Computed values

OsF2I2 (space group Cmmm) | rVV10 | total magnetic moment 0.00 μB per formula unit
Lu2Rh14In3 (space group R-3m) | DFT-r2SCAN | total magnetic moment per formula unit 5.03 μB
orthorhombic Tb₃NbO₇ (space group Cmcm, no. 63) | DFT-r2SCAN (remark: 4f moments left out) | magnetic moment 0.00 μB per formula unit
triclinic Cu₂NiTi₃(PO₄)₆ (space group P1, no. 1) | r2SCAN+U | total spin moment 0.00 μB per formula unit
AgCrO4 (space group C2/m) | r2SCAN+rVV10 | magnetic moment 0.00 μB/formula unit
tetragonal CrCoAl₂ (space group P4/mmm, no. 123) | DFT-r2SCAN | total spin moment 0.61 μB/formula unit
Nd2TiO2S3 (space group C2/m) | DFT-r2SCAN (remark: 4f moments left out) | magnetic moment per formula unit 0.00 μB
monoclinic Gd₃Nb₄O₃ (space group C2/m, no. 12) | DFT-r2SCAN | net magnetic moment 0.00 μB/formula unit
triclinic Cr₃V₃O₁₀ (space group P1̄, no. 2) | r2SCAN+U | net moment per formula unit 0.00 μB
La3Co4Si2B2Br (space group Amm2) | DFT-PBEsol | total magnetic moment 0.00 μB/formula unit
K2NiF4-type SRO214 | DFT-PBEsol | total magnetic moment 0.00 μB per formula unit
orthorhombic WO₃(N₂O₄) (space group Imm2, no. 44) | r2SCAN+rVV10 | net moment 0.00 μB/formula unit
orthorhombic C₂O (space group Cmcm, no. 63) | r2SCAN+D4 | magnetic moment 0.00 μB per formula unit
rhombohedral ScAs₃Se₆ (space group R3, no. 146) | r2SCAN+rVV10 | total magnetic moment 0.00 μB/formula unit
Ir8Fe (space group I4/mmm) | DFT-r2SCAN | total magnetic moment 1.95 μB/formula unit
cubic Li₂CdSn (space group Fm3̄m, no. 225) | r2SCAN+rVV10 | magnetic moment per formula unit 0.00 μB